Computed values

CoAg (P-6m2) by SevenNet-l3i5 (machine-learned potential) → volume of the conventional unit cell 29.18 Å³, number of atoms in the cell 2
LiGaSTe (P3m1) by r2SCAN+D3(BJ) → volume of the conventional unit cell (Z = 2) 177.8 Å³
MoPd2 (R-3m) by r2SCAN+rVV10 → volume of the conventional unit cell (hexagonal axes) 134.7 Å³, number of formula units Z 3, volume per atom 14.97 Å³
Mg3GeO4 (Cmmm) by MACE-MPA-0 (machine-learned potential) → volume of the conventional unit cell 173.1 Å³, number of formula units Z 2
CaBe2PAs (I4mm) by SevenNet-0 (machine-learned potential) → volume of the conventional unit cell 163.2 Å³, number of atoms in the cell 10
MoO3 (Cmcm) by rVV10 → volume of the conventional unit cell (16 atoms) 205.6 Å³, volume per atom 12.85 Å³
Li4AlGa3O8 (C2) by DFT (PBE) → volume of the conventional unit cell 364.3 Å³, number of formula units Z 2
FeB (I41/amd) by DFT (r2SCAN) → volume of the conventional unit cell (Z = 8) 130.6 Å³